1. Al₂Si₂O₇ (space group C2/c), n-type carriers: r2SCAN+SOC Seebeck coefficient at 900 K (doping 1e+18 per cm³) -531 μV/K, Seebeck coefficient at 900 K (doping 1e+19 per cm³) -334 μV/K, Seebeck coefficient at 900 K (doping 1e+20 per cm³) -153 μV/K
2. VWB3 (space group Cmcm): r²SCAN resistivity times mean free path along worst axis 14.6 ×10⁻¹⁶ Ω m²